Computed values

magnesium-doped GaAs containing 32 mol% AlAs, with a dopant concentration of 10^19.5 cm⁻³, after growth in 10^−0.5 bar of hydrogen at 900 °C and anion share 0.65 followed by annealing at 575 °C
functional: VASP (PBEsol)
log10 of the hole concentration in cm⁻³: 19.50
acceptor level E$_{A}$: 0.0322 eV
log10 of the compensating charge concentration in cm⁻³: 15.62
log₁₀(solubility/cm⁻³): 19.67
supersaturation in energy terms: -0.0657 eV

GaAs, doped with 10^19.3 cm⁻³ Zn, grown at 1000 °C with anion share 0.65
functional: VASP (PBEsol with hybrid band edges)
log10 of the hole concentration in cm⁻³: 19.30
acceptor level E$_{A}$: 0.0223 eV
log₁₀(solubility/cm⁻³): 20.52
supersaturation in energy terms: -0.575 eV